Computed values

Au2S (space group Pn-3m), at 300 K by DFT-r2SCAN => κ_lat 2.2 W/mK, phonon thermal conductivity of the isotopically pure crystal 2.2 W/mK, lattice thermal conductivity κ_L for 100 nm grains 2.1 W/mK, thermal diffusivity due to phonons 1.4 mm²/s, isochoric volumetric heat capacity 1.54 MJ/(m³ K), C_v-weighted anharmonic phonon linewidth as % of frequency 5.4
C11H9FN2O5 (space group P-1) by r2SCAN + spin-orbit coupling => VB spin splitting 0.00 meV, spin-splitting parameter α of the valence band 0.00 eV Å, SOC-induced conduction-band spin splitting 0.00 meV, spin-splitting coefficient α for conduction electrons 0.00 eV Å
Ag2InGaTe2Se2 (space group C2) by HSE06 + spin-orbit coupling => electrical conductivity per relaxation time σ/τ of the undoped material at 600 K 0.00020 ×10¹⁸ per Ω m s, electrical conductivity per relaxation time σ/τ of the undoped material at 900 K 0.0096 ×10¹⁸ per Ω m s
Cu2Mg(PO4)2 (space group C2) by DFT-HSE06 => calculated E_g (direct) 3.78 eV
La3Ti4O12 (space group Pnma) by r2SCAN+U => nearest-neighbour Ti–O distance 1.91 Å, nearest-neighbour La–O distance 2.41 Å
Ta3AlC (space group Cmcm) by vdW-DF => electronic density of states near the Fermi level (within about 0.2 eV) 0.371 states/eV per atom
dizirconium silicide (space group P63/mmc) by DFT-r2SCAN => formation enthalpy -0.64 eV per atom; vs lab value: Zr2Si (I4/mcm): formation enthalpy = -210 kJ/mol (298 K)
C28H32NiP2S2 (space group P-1) by r2SCAN+rVV10 => electron effective mass m* 12.00 m₀